Compound & Space group & Functional & Unit cell volume (8 atoms) [Å³] & Volume per atom [Å³] \\
\hline
Na3TaTe4 & P-43m & DFT (r2SCAN) & 432.6 & 54.07 \\